Within r2SCAN, Ba2LaTaO6 (barium lanthanum tantalum oxide) [P21/c] is found to have an ω_max of 783 cm⁻¹, a mean phonon frequency of 260 cm⁻¹, a θD (from mean phonon frequency) of 500 K, a largest gap in the vibrational density of states (VDOS) of 115 cm⁻¹, a zero-point energy of 48.4 meV/atom and a constant-volume specific heat capacity at 298 K of 0.307 J/(g K).
Within r2SCAN, MnSc2Se4 [C2/m] is found to have an ω_max of 311 cm⁻¹, a highest long-wavelength LO phonon frequency ωLO of 308 cm⁻¹, a mean phonon frequency of 157 cm⁻¹, a θD (from mean phonon frequency) of 300 K, a largest gap in the vibrational density of states (VDOS) of 0 cm⁻¹ and a zero-point energy of 29.1 meV/atom.
Within r2SCAN, CuPtF6 (copper platinum fluoride) [P-1] is found to have an ω_max of 632 cm⁻¹, a highest long-wavelength LO phonon frequency ωLO of 632 cm⁻¹, a mean phonon frequency of 299 cm⁻¹, a θD (from mean phonon frequency) of 574 K, a largest gap in the vibrational density of states (VDOS) of 90 cm⁻¹ and a zero-point energy of 55.6 meV/atom.
ZnSnSbAs [Cc] was studied in r2SCAN+rVV10 (remark: may be too low, without LO-TO splitting), where its ω_max equals 239 cm⁻¹.
Within r2SCAN, BaAu2P4 (barium gold phosphide) [Fddd] is found to have an ω_max of 454 cm⁻¹, a mean phonon frequency of 202 cm⁻¹, a θD (from mean phonon frequency) of 388 K, a largest gap in the vibrational density of states (VDOS) of 71 cm⁻¹, a zero-point energy of 37.7 meV/atom and a constant-volume specific heat capacity at 298 K of 0.239 J/(g K).
Ti3Rh5 [Pbam] was studied in r2SCAN, where its ω_max equals 323 cm⁻¹, its mean phonon frequency equals 176 cm⁻¹, its θD (from mean phonon frequency) equals 337 K, its largest gap in the vibrational density of states (VDOS) equals 0 cm⁻¹, its zero-point energy equals 32.7 meV/atom and its constant-volume specific heat capacity at 298 K equals 0.284 J/(g K).
K5Hf2F13 [C2/m] was studied in r2SCAN, where its ω_max equals 558 cm⁻¹, its highest long-wavelength LO phonon frequency ωLO equals 557 cm⁻¹, its mean phonon frequency equals 236 cm⁻¹, its θD (from mean phonon frequency) equals 453 K, its largest gap in the vibrational density of states (VDOS) equals 30 cm⁻¹ and its zero-point energy equals 43.9 meV/atom.
NaGaGe2O6 clinopyroxene was studied in r2SCAN, where its ω_max equals 951 cm⁻¹, its highest long-wavelength LO phonon frequency ωLO equals 951 cm⁻¹, its mean phonon frequency equals 390 cm⁻¹, its θD (from mean phonon frequency) equals 748 K, its largest gap in the vibrational density of states (VDOS) equals 133 cm⁻¹ and its zero-point energy equals 72.5 meV/atom.
CsIn3 intermetallic [I-4m2] was studied in r2SCAN, where its ω_max equals 193 cm⁻¹, its highest long-wavelength LO phonon frequency ωLO equals 193 cm⁻¹, its mean phonon frequency equals 81 cm⁻¹, its θD (from mean phonon frequency) equals 155 K, its largest gap in the vibrational density of states (VDOS) equals 15 cm⁻¹ and its zero-point energy equals 15.0 meV/atom.
CsKNaSb (cesium potassium sodium antimonide) [P-3m1] was studied in r2SCAN+rVV10, where its ω_max equals 163 cm⁻¹, its highest long-wavelength LO phonon frequency ωLO equals 163 cm⁻¹, its mean phonon frequency equals 89 cm⁻¹, its θD (from mean phonon frequency) equals 171 K, its largest gap in the vibrational density of states (VDOS) equals 12 cm⁻¹ and its zero-point energy equals 16.5 meV/atom.
Within r2SCAN, AgAuIn2O4 [P-6m2] (remark: may be too low, without LO-TO splitting) is found to have an ω_max of 659 cm⁻¹.
Rb2PdTe2 (rubidium palladium telluride) [Immm] was studied in r2SCAN+rVV10, where its ω_max equals 202 cm⁻¹, its highest long-wavelength LO phonon frequency ωLO equals 202 cm⁻¹, its mean phonon frequency equals 94 cm⁻¹, its θD (from mean phonon frequency) equals 181 K, its largest gap in the vibrational density of states (VDOS) equals 42 cm⁻¹ and its zero-point energy equals 17.5 meV/atom.
orthorhombic CsPbBr3 was studied in r2SCAN+rVV10, where its ω_max equals 159 cm⁻¹, its mean phonon frequency equals 67 cm⁻¹, its θD (from mean phonon frequency) equals 129 K, its largest gap in the vibrational density of states (VDOS) equals 14 cm⁻¹, its zero-point energy equals 12.5 meV/atom and its constant-volume specific heat capacity at 298 K equals 0.213 J/(g K).
Within r2SCAN+rVV10, BaSb (barium antimonide) [P-62m] is found to have an ω_max of 173 cm⁻¹, a mean phonon frequency of 87 cm⁻¹, a θD (from mean phonon frequency) of 166 K, a largest gap in the vibrational density of states (VDOS) of 13 cm⁻¹, a zero-point energy of 16.1 meV/atom and a constant-volume specific heat capacity at 298 K of 0.189 J/(g K).
BiNiB3O7 [Aem2] was studied in r2SCAN+U, where its ω_max equals 1309 cm⁻¹, its highest long-wavelength LO phonon frequency ωLO equals 1295 cm⁻¹, its mean phonon frequency equals 562 cm⁻¹, its θD (from mean phonon frequency) equals 1077 K, its largest gap in the vibrational density of states (VDOS) equals 9 cm⁻¹ and its zero-point energy equals 104.4 meV/atom.
BaPr2ZnO5 (barium praseodymium zinc oxide) [I4/mcm] was studied in r2SCAN, where its ω_max equals 668 cm⁻¹, its highest long-wavelength LO phonon frequency ωLO equals 650 cm⁻¹, its mean phonon frequency equals 258 cm⁻¹, its θD (from mean phonon frequency) equals 495 K, its largest gap in the vibrational density of states (VDOS) equals 55 cm⁻¹ and its zero-point energy equals 48.0 meV/atom.